r²SCANh predicts that LaNF2 (space group Immm) has a static relative permittivity of 6. DFT (PBEsol) gives PbCs2Cl2At2 (space group I4/mmm) (ε_[110] = +1%, uniaxial) a static relative permittivity of 12. r2SCAN meta-GGA predicts that PdRb2F2Br2 (space group Pmm2) (at the lattice parameters of Rb2PdF2Cl2) has a static relative permittivity of 5. r²SCAN and r²SCAN+rVV10 gives tungstenite (WS2) (space group P63/mmc) a static relative permittivity of 10. DFT (PBEsol) predicts that wurtzite ZnTe (remark: doubtful) has a static relative permittivity of 11. When ZnTe (cubic, F-43m) is measured, the static permittivity is 9.7 (298 K). r²SCAN and HSE06 gives copper scandium oxide (Cu2ScO4) (space group C2/c) a static relative permittivity of 14. r2SCAN meta-GGA gives calcium magnesium iron hydride (Ca4Mg4Fe3H22) (space group P-43m) a static relative permittivity of 14. DFT (PBEsol) predicts that silver titanium telluride (Ag4TiTe4) (space group I-42m) (remark: doubtful) has a static relative permittivity of 12. r2SCAN meta-GGA gives ordered Sr2AsCl0.5Br0.5 (space group P2/m) ((100)-plane biaxial strain: +2%) a static relative permittivity of 14. r²SCAN and r²SCAN+rVV10 predicts that lanthanum yttrium telluride (LaYTe3) (space group Cmcm) has a static relative permittivity of 19. r²SCAN and r²SCAN+rVV10 predicts that thallium dysprosium selenide (TlDySe2) (space group R-3m) has a static relative permittivity of 21. r2SCAN meta-GGA gives YSnF7 (space group P21) a static relative permittivity of 6. r2SCAN meta-GGA gives LaAsP4 (space group P21/m) a static relative permittivity of 14. r2SCAN meta-GGA predicts that niobium nitride (NbN) (space group I41md) has a static relative permittivity of 25. r2SCAN meta-GGA gives SrGeF6 (space group R-3) a static relative permittivity of 5. r²SCANh predicts that indium tin oxide (In2SnO5) (space group Cmcm) has a static relative permittivity of 10. r2SCAN meta-GGA gives ordered K1.5Na0.5WO4 (space group C2/c) a static relative permittivity of 7. r²SCAN and r²SCAN+rVV10 predicts that TeS2 (space group C2) has a static relative permittivity of 11. r2SCAN meta-GGA predicts that ZnCu2SiO4 (space group C2/m) has a static relative permittivity of 10. r²SCAN and PBEsol+U gives silver chromium zirconium sulfide (AgCrZrS4) (space group Imma) a static relative permittivity of 29. r²SCAN+U and HSE06 gives ordered Sr0.25Ca0.75VO3 (space group Pm) a static relative permittivity of 62. r2SCAN meta-GGA gives barium yttrium tungsten oxide (Ba6Y2W3O18) (space group R-3m) a static relative permittivity of 32. r²SCAN+D4 gives potassium silver arsenide (K3Ag3As2) (space group R-3m) a static relative permittivity of 12. r2SCAN meta-GGA gives α-quartz-type BeF2 a static relative permittivity of 3. r2SCAN meta-GGA predicts that Ga2SrSi2O8 feldspar has a static relative permittivity of 8. r2SCAN meta-GGA predicts that Hf2N2S (space group Immm) has a static relative permittivity of 26. DFT (PBEsol) gives spinel Al2CdO4 (+1.5% shear deformation between [110] and [001]) a static relative permittivity of 10. DFT (PBEsol) predicts that wurtzite-stannite Cu2MgSiSe4 (ε_[010] = -2.4%, uniaxial) (remark: doubtful) has a static relative permittivity of 10. DFT (PBEsol) gives sodium silver scandium chloride (NaAg2ScCl6) (space group R-3) (ε_[1-100] = -1%, uniaxial) a static relative permittivity of 10. r2SCAN meta-GGA gives CdZnTe2 (space group Pmc21) (+1.5% shear strain between [100] and [001]) a static relative permittivity of 10. r2SCAN meta-GGA gives zirconium oxide (ZrO2) (space group Pnma) a static relative permittivity of 17. Experimentally, ZrO2 (phase not stated) has a static permittivity of 25 (approximate value). r2SCAN meta-GGA predicts that PtNaPS4 (space group I4/mcm) (at 1 GPa) has a static relative permittivity of 7.